First-principles data

formula  space group  functional  result
Mg2NbPb  C2/m  LDA  unit cell volume 156.9 Å³; number of atoms in the cell 8
Zr3TaPb2C3  P3m1, #156  r2SCAN  unit cell volume 155.4 Å³; number of atoms in the cell 9
samarium monosulphide  Fm-3m, #225  MACE-MPA-0 (a learned potential that was trained on PBE), at its own relaxed structure and not DFT's  unit cell volume 182.2 Å³; number of formula units Z 4
LiScPdIn  F-43m, #216  r2SCAN  unit cell volume 279.0 Å³; number of formula units Z 4
BiTeS  C2/m, #12  PET-OMAD-S (machine-learned potential)  unit cell volume 356.3 Å³; number of formula units Z 4
Nd2Ni2Al  Immm, #71  r2SCAN  unit cell volume (10 atoms) 200.2 Å³
Ga4P3As  Amm2, #38  GFN1-xTB (tight binding)  unit cell volume 365.2 Å³; number of formula units Z 2; volume per atom 22.83 Å³
MoReS2Se2  P-6m2  PBE+D3(BJ)  unit cell volume (Z = 1) 111.5 Å³
ordered MgS0.5Te0.5  P3m1, #156  PBEsol  unit cell volume 220.3 Å³; number of atoms in the cell 8
Ag4Cu  R-3m, #166  r2SCAN  unit cell volume (hexagonal axes) 243.2 Å³; number of atoms in the cell 15
NiGeO3  R-3, #148  r2SCAN  unit cell volume (hexagonal axes, Z = 6) 287.6 Å³
AgBaN  P42/mmc  HSE06  unit cell volume (Z = 2) 133.6 Å³
Ge3Sn2C3  Fmm2, #42  HSE06  unit cell volume (Z = 4) 520.8 Å³; volume per atom 16.27 Å³
LiZrPtGa  F-43m, #216  MACE-MPA-0 (machine-learned potential)  unit cell volume (16 atoms) 252.8 Å³
Be8Sn5Se10Cl16  P-1, #2  r2SCAN  unit cell volume 1131 Å³; number of atoms in the cell 39
cubic perovskite CsCdF3  Pm-3m  r2SCAN  unit cell volume 89.65 Å³; number of formula units Z 1
Ta5Ga3  I4/mcm, #140  PBEsol  unit cell volume 522.7 Å³; number of formula units Z 4
wurtzite gallium(III) nitride  -  r2SCANh  unit cell volume 45.16 Å³; number of atoms in the cell 4
TiTa2Nb2N5  R3m  PBE  unit cell volume (hexagonal axes) 317.0 Å³; number of atoms in the cell 30
rhombohedral potassium hexafluoroarsenate(V)  -  r2SCAN  unit cell volume (hexagonal axes) 373.9 Å³; number of atoms in the cell 24
TmHfN2  P4/mmm  r2SCAN  unit cell volume 49.80 Å³; number of formula units Z 1; volume per atom 12.45 Å³
CsLiZrF6  P312, #149  WC  unit cell volume 168.9 Å³; number of formula units Z 1
GeSnC  P3m1, #156  MACE-MPA-0 (machine-learned potential)  unit cell volume 110.5 Å³; number of formula units Z 2; volume per atom 18.42 Å³
SrCaPCl  P4/mmm, #123  PET-MAD-S 1.6 (machine-learned potential)  unit cell volume 108.8 Å³; number of formula units Z 1